Zr4PdAu (Cmmm) / HSE06 hybrid DFT / elastic Debye temperature θ<sub>D</sub>: 298.1 K
LiSr2CuO4 (P4/mmm) / HSE03+SOC / elastic Debye temperature θ<sub>D</sub>: 464.3 K
ordered AlP<sub>0.6</sub>Sb<sub>0.4</sub> (Imm2, no. 44) / PET-OMAD-S (machine-learned potential) / elastic Debye temperature θ<sub>D</sub>: 368.5 K
Nb<sub>5</sub>Ag (Cmmm, no. 65) / PET-MAD-S 1.6 (machine-learned potential) / elastic Debye temperature θ<sub>D</sub>: 250.6 K
BaSiN2 (I-42d) / GGA-PBEsol / elastic Debye temperature θ<sub>D</sub>: 389.5 K
Sr2CaSnTe4 (P2/m) / GGA-PBEsol / elastic Debye temperature θ<sub>D</sub>: 213.8 K
CaCuAu<sub>3</sub>Al<sub>8</sub> (C2/m, no. 12) / MACE-MPA-0 (machine-learned potential) / elastic Debye temperature θ<sub>D</sub>: 302.2 K
MoPd<sub>3</sub> (I4/mmm, no. 139) / HSE06 hybrid DFT / elastic Debye temperature θ<sub>D</sub>: 393.9 K
Cd<sub>7</sub>SeTe<sub>6</sub> (R3m, no. 160) / GGA-PBEsol / elastic Debye temperature θ<sub>D</sub>: 162.8 K
Mg<sub>2</sub>Cd<sub>3</sub>ZnS<sub>6</sub> (P-4m2, no. 115) / GGA-PBEsol / elastic Debye temperature θ<sub>D</sub>: 265.0 K
ordered Sr<sub>0.5</sub>Ca<sub>1.5</sub>AuZn<sub>3</sub> (Pm, no. 6) / PET-OMat-S (machine-learned potential) / elastic Debye temperature θ<sub>D</sub>: 202.4 K
KZrO<sub>3</sub> (C2/m, no. 12) / GGA-PBEsol / elastic Debye temperature θ<sub>D</sub>: 443.1 K
ordered Ta<sub>0.5</sub>Nb<sub>0.5</sub>Ge<sub>2</sub> (C2/m, no. 12) / GGA-PBEsol / elastic Debye temperature θ<sub>D</sub>: 468.3 K
ZnSiSb2 (I-42d) / GGA-PBEsol / elastic Debye temperature θ<sub>D</sub>: 274.7 K
SrAgBiS<sub>3</sub> (P2<sub>1</sub>/m, no. 11) / SevenNet-0+D3(BJ) (machine-learned potential) / elastic Debye temperature θ<sub>D</sub>: 211.0 K
GaAl<sub>2</sub>N<sub>2</sub>As (Cm, no. 8) / PET-MAD-S 1.6 (machine-learned potential) / elastic Debye temperature θ<sub>D</sub>: 576.7 K
V<sub>5</sub>Pb (Cmmm, no. 65) / r2SCAN meta-GGA / elastic Debye temperature θ<sub>D</sub>: 394.9 K
CaAuO<sub>2</sub> (Cmmm, no. 65), fixed SrAuO<sub>2</sub> cell / r2SCAN meta-GGA / elastic Debye temperature θ<sub>D</sub>: 289.3 K
Mg<sub>2</sub>CoCuN<sub>2</sub> (Pmmm, no. 47) / PET-OMat-S (machine-learned potential) / elastic Debye temperature θ<sub>D</sub>: 480.1 K
V<sub>2</sub>PdAu (P4/mmm, no. 123) / HSE06 hybrid DFT / elastic Debye temperature θ<sub>D</sub>: 397.1 K
ordered Hg<sub>0.25</sub>Mg<sub>0.75</sub>Se<sub>0.25</sub>Te<sub>0.75</sub> (Amm2, no. 38) / MACE-MPA-0 (machine-learned potential) / elastic Debye temperature θ<sub>D</sub>: 178.0 K
CaLaAuCu (F-43m, no. 216) / GGA-PBEsol / elastic Debye temperature θ<sub>D</sub>: 205.7 K
AgCd<sub>2</sub>AlSe<sub>4</sub> (I-42m, no. 121) / GGA-PBEsol / elastic Debye temperature θ<sub>D</sub>: 200.0 K
Na<sub>2</sub>MgSiSe<sub>4</sub> (I-42m, no. 121) / N12 / elastic Debye temperature θ<sub>D</sub>: 225.0 K
K2MgBr2Cl2 (I4/mmm) / GGA-PBEsol / elastic Debye temperature θ<sub>D</sub>: 212.9 K
Ta<sub>2</sub>NbAsP<sub>2</sub> (Amm2, no. 38) / GGA-PBEsol / elastic Debye temperature θ<sub>D</sub>: 458.5 K
Al<sub>6</sub>N<sub>5</sub>As (R3, no. 146) / HSE06 hybrid DFT / elastic Debye temperature θ<sub>D</sub>: 762.4 K
VGe<sub>2</sub> (I4/mmm, no. 139) / r2SCAN meta-GGA / elastic Debye temperature θ<sub>D</sub>: 526.2 K
Co<sub>2</sub>GaGe (Fm-3m, no. 225) / GGA-PBEsol / elastic Debye temperature θ<sub>D</sub>: 374.6 K